tetragonal LaZnPO (P4/nmm, No. 129) by r2SCAN meta-GGA → electron-phonon coupling strength calculated with r2SCAN for 0.05 added electrons per atom 0.468, logarithmic average phonon frequency ω_log at a doping of 0.05 electrons per atom in r2SCAN 7.4 meV, T_c (anisotropic, r2SCAN, 0.05 e⁻/atom doping) 0.8 K, SC transition temperature (r2SCAN, electron-doped, 0.05 e⁻/atom) 0.7 K